With r²SCAN+rVV10, we obtain for rock-salt rubidium chloride a cell volume V of 280.6 Å³ and a number of formula units Z of 4. With r2SCAN meta-GGA, we obtain for Ag2SnTiTe4 in Fmm2 a cell volume V (32 atoms) of 1072 Å³ and a volume per atom of 33.49 Å³. Calculations on Ca2Cs2AsP in P4mm with r2SCAN meta-GGA yield a cell volume V of 216.8 Å³ and a number of formula units Z of 1. With r2SCAN meta-GGA, we obtain for AlIrGe in F-43m a cell volume V (12 atoms) of 200.8 Å³.